{"compound": "tetragonal Ca4O3", "space_group": "P4/nmm", "method": "r2SCAN meta-GGA", "average volume per atom [Å3/atom]": 18.4}